First-principles data

formula & symmetry & system & theory & γ_el [mJ/(mol K²)] & experimental value \\
\hline
tetragonal V3Se2 & I4/mmm & keeping the Nb3Se2 lattice & PBEsol+DMFT & 20.910 & - \\
hexagonal TiS & P-6m2 & - & PBEsol+DMFT & 0.840 & - \\
monoclinic HfTiSe2Te2 & P2/m & - & PBEsol+DMFT & 3.510 & - \\
hexagonal Co & P6/mmm & - & PBEsol+DMFT & 23.20 & Co (hex, P63/mmc): Sommerfeld coefficient 4.7 mJ/(mol K²) \\
trigonal Rh2Au3Zn4 & P-3m1 & (0001) surface, thickness t = 8.2 Å & PBEsol+DMFT & 10.107 & - \\
monoclinic Co2Pt2NiAl & C2/m & uniaxial strain ε = -1.5% along [001] & PBEsol+DMFT & 59.478 & - \\
Ag2CuInSe4 & I-42m & (100) surface, 7.1 Å film & PBEsol+DMFT & 9.784 & - \\
triclinic Sr6FeCoC8 & P-1 & keeping the Ba6FeCoC8 lattice & PBEsol+DMFT & 52.78 & - \\
tetragonal Zr2FeIn & P4/mmm & (110) surface, thickness t = 4.4 Å & PBEsol+DMFT & 11.416 & - \\
rhombohedral SrCaIr3Rh & R3m & - & PBEsol+DMFT & 15.480 & - \\
tetragonal CaFeNiSi2 & I-4m2 & - & PBEsol+DMFT & 7.275 & - \\
tetragonal Fe3GaZn2 & P4/mmm & - & PBEsol+DMFT & 112.20 & - \\
IrCo & Pnma & - & PBEsol+DMFT & 10.694 & - \\
cubic IrNi7 & Fm-3m & uniaxial strain ε = +1.5% along [001] & PBEsol+DMFT & 81.76 & - \\
IrCo6Ti5 & Cmmm & - & PBEsol+DMFT & 28.68 & - \\
Nb5Fe & P4/mmm & +1.6% biaxial strain in the (001) plane & PBEsol+DMFT & 20.496 & - \\
rhombohedral RuCoNi2 & R-3m & (11-20) surface, thickness t = 3.8 Å & PBEsol+DMFT & 84.40 & - \\
tetragonal La2Cr2CSi2 & I4/mmm & - & PBEsol+DMFT & 17.920 & - \\
3R-NbS2 & - & external pressure of 4 GPa & PBEsol+DMFT & 7.095 & NbS2 (phase not stated) at ambient pressure: Sommerfeld coefficient 10.71 mJ/(mol K²) \\
CoIn6 & P4/mmm & - & PBEsol+DMFT & 13.153 & - \\
tetragonal Nb2Ir2In & P4/mbm & - & PBEsol+DMFT & 6.705 & - \\
monoclinic RhTeS2 & C2/m & biaxial ε_∥ = +2.4%, (001) plane & PBEsol+DMFT & 3.228 & - \\
monoclinic NbZrV2Se8 & P2/m & external pressure of 1 GPa & PBEsol+DMFT & 41.20 & - \\
rhombohedral Ti3TaCo4 & R-3m & - & PBEsol+DMFT & 28.360 & - \\